Computed values

Within SevenNet-0 (machine-learned potential), AlAu2Ca2Ga3 in Cm is found to have a unit cell volume of 326.1 Å³ and a number of atoms in the cell of 16.
silver sulfide in Pn-3m was studied in r²SCAN+rVV10, where its unit cell volume (6 atoms) equals 154.0 Å³.